At the r2SCAN+rVV10 level, Tl3Er3PaS8 (R-3m) shows a volume of the conventional unit cell (hexagonal axes) of 1220 Å³ and a number of atoms in the cell of 45.

According to PBEsol, Zr$_{4}$Rh$_{4}$In$_{3}$Ga (Imm2, No. 44) has a volume of the conventional unit cell (24 atoms) of 427.1 Å³ and a volume per atom of 17.79 Å³.

At the PBEsol level, In$_{2}$Ga$_{2}$S$_{5}$Se (C2, No. 5) shows a volume of the conventional unit cell (20 atoms) of 409.7 Å³.

According to PET-OMat-S (machine-learned potential), MAX-phase niobium gallium carbide has a volume of the conventional unit cell of 118.2 Å³ and a number of formula units Z of 2.

According to r2SCAN+D4, AgSe$_{3}$ (Im-3m, No. 229) has a volume of the conventional unit cell of 166.9 Å³ and a number of formula units Z of 2.

At the r²SCAN level, MgSc$_{2}$HfO$_{6}$ (Imm2, No. 44) shows a volume of the conventional unit cell of 238.8 Å³ and a number of atoms in the cell of 20.

At the PBE level, ZrTi$_{2}$O$_{3}$ (P-62m, No. 189) shows a volume of the conventional unit cell (Z = 1) of 67.02 Å³.

At the HSE06 level, Zn$_{2}$GeSiN$_{4}$ (Pmn2$_{1}$, No. 31) shows a volume of the conventional unit cell of 172.5 Å³, a number of atoms in the cell of 16 and a volume per atom of 10.78 Å³.